First-principles data

rhombohedral CuNi$_{2}$Si$_{4}$ (R-3m)
functional: DFT (r2SCAN)
mean Bader basin volume (Ni): 13.1 Å³
mean Bader basin volume (Cu): 13.2 Å³
mean Bader basin volume (Si): 13.2 Å³

MgHf2O5 (Cmcm), holes
functional: r2SCAN with spin–orbit coupling
Seebeck coefficient at 600 K (doping 1e+18 per cm³): 720 μV/K
Seebeck coefficient at 600 K (doping 1e+19 per cm³): 522 μV/K
Seebeck coefficient at 600 K (doping 1e+20 per cm³): 325 μV/K
Seebeck coefficient at 600 K (doping 1e+21 per cm³): 146 μV/K

tetragonal Zn$_{5}$Au$_{4}$Ag (P4/mmm)
functional: DFT (r2SCAN)
unscreened plasma energy of free electrons: 8.83 eV
least unscreened plasma energy over polarisations: 8.53 eV
lowest plasmon: 11.48 eV
plasmonic quality −ε1/ε2 at 633 nm: 1.2
sunlight absorbed by an opaque piece: 18 %
daylight through a 10 nm film: 31 %

TiPtCu2 (Pmmn)
functional: DFT (r2SCAN)
density: 11.36 g/cm³
energy above competing phases: 20 meV/atom
cohesive energy: 5.03 eV/atom
states at Fermi level: 0.59 per eV per atom

monoclinic AlHg$_{2}$AgSe$_{3}$S (Cm)
functional: GW (G₀W₀@r2SCAN)
computed band gap: 1.0 eV

triclinic C$_{24}$H$_{42}$As$_{2}$Cl$_{2}$Pd (P-1)
functional: r2SCAN+rVV10
energy above hull: 130 meV/atom
cohesive energy: 4.28 eV/atom
density: 1.67 g/cm³

rhombohedral PdRh$_{2}$RuLa$_{6}$ (R3)
functional: DFT (r2SCAN)
mean interband ε2 from 800 to 2500 nm: 31

rhombohedral NbCu$_{3}$TeSe$_{3}$ (R3m)
functional: DFT (r2SCAN)
bulk modulus: 38 GPa

orthorhombic Sc$_{4}$SiS$_{2}$(001) surface (Cmcm), top layer Sc, then S, Sc and S
functional: DFT (r2SCAN)
work function: 3.0 eV

orthorhombic SnNbTi$_{2}$(110) surface (Cmcm)
functional: DFT (r2SCAN)
surface energy: 1.6 J/m²

monoclinic MoSeTe (Cm)
functional: DFT-LDA
hole mass (harmonic mean over directions): 1.081 m_e

tetragonal Al$_{2}$GaP$_{3}$ (I-4m2), at 2 GPa
functional: hybrid DFT (HSE06)
computed band gap: 2.2 eV

monoclinic NiSbSe$_{4}$ (P2/m)
functional: r2SCAN+rVV10
formation energy: -0.2 eV per atom

orthorhombic GaCoFeCrC (Pmmm)
functional: DFT (r2SCAN)
density: 7.499 g/cm³
mean distance to the nearest neighbour: 2.051 Å
mean distance from Co to its 2 nearest neighbours: 1.891 Å
mean distance from Fe to its 2 nearest neighbours: 1.883 Å

B1 barium monotelluride
functional: r2SCAN+D3
computed band gap: 2.0 eV

monoclinic V$_{3}$LaO$_{9}$ (P2$_{1}$/m), H interstitial (H$_{\mathrm{i}}$)
functional: r2SCAN with HSE06 band edges
zero phonon line (hole capture at charge 0): 2.45 eV
relaxation energy (hole capture at charge 0): 0.67 eV
mean phonon energy (hole capture at charge 0): 111 meV
classical barrier to nonradiative capture (hole capture at charge 0): 1.17 eV
emission peak if radiative (hole capture at charge 0): 1.77 eV
emission width at 300 K (hole capture at charge 0): 0.65 eV

tetragonal Al$_{4}$Au$_{3}$RhY$_{2}$ (P-4m2)
functional: DFT (r2SCAN)
interband ε2 (3 eV): 10
interband ε2 (5 eV): 6.9

orthorhombic CuCoPrB$_{2}$ (F222)
functional: PBEsol+SOC
net magnetic moment: 0.5 μB per atom

trigonal SnAlPd$_{4}$Y$_{2}$ (P-3m1)
functional: DFT (r2SCAN)
unscreened plasma energy of free electrons: 5.10 eV
least unscreened plasma energy over polarisations: 3.50 eV
lowest plasmon: 12.89 eV
plasmonic quality −ε1/ε2 at 633 nm: 0.98
sunlight absorbed by an opaque piece: 38 %
daylight through a 10 nm film: 56 %

Tl2Cu(CO3)2 (P21/c)
functional: DFT (r2SCAN)
mean electron effective mass: 36.00 electron masses

SnAs4Se7 (P-3m1)
functional: HSE06 with spin–orbit coupling
undoped Seebeck coefficient with scattering by density of states (300 K): -684 μV/K
undoped Seebeck coefficient with scattering by density of states (600 K): -345 μV/K
undoped Seebeck coefficient with scattering by density of states (900 K): -225 μV/K

monoclinic Zn$_{2}$Ag$_{6}$Au (C2/m)
functional: DFT (PBEsol)
remark: doubtful
density of states within about 0.2 eV of the Fermi level: 0.242 states/eV per atom

monoclinic C$_{15}$H$_{13}$ClN$_{2}$O$_{2}$ (Cc)
functional: r2SCAN+rVV10
mean Bader basin volume (C): 9.7 Å³
mean Bader basin volume (H): 6.1 Å³
mean Bader basin volume (O): 17.2 Å³
mean Bader basin volume (N): 13.8 Å³
mean Bader basin volume (Cl): 29.3 Å³

hexagonal YbTlSe$_{2}$ (P6$_{3}$/mmc), on the lattice of CsYbSe2
functional: DFT (PBEsol)
remark: doubtful
mean electron effective mass: 1.37 electron masses